First-principles data

| formula | space group | theory | result |
|---|---|---|---|
| ordered CdBr0.75Cl1.25 | Pm | r²SCAN+D3(BJ) | average distance from Br to its 3 nearest neighbors 2.760 Å; average distance from Cl to its 3 nearest neighbors 2.654 Å |
| Y2NBr3 | C2/m | r²SCAN | average distance from Br to its 3 nearest neighbors 2.943 Å |